Simulation summary

r²SCAN gives chalcopyrite BeCN2 (I-42d) a volume of the conventional unit cell (16 atoms) of 97.60 Å³.

r²SCAN gives Br2Ti (Fm-3m) a volume of the unit cell (12 atoms) of 299.1 Å³.

r²SCAN predicts that BiO6RbV2 (I-42m) has a conventional cell volume (20 atoms) of 231.0 Å³ and a volume per atom of 11.55 Å³.

r2SCAN+U gives Li2FeTiO4 (Cm) a cell volume V (Z = 2) of 147.5 Å³.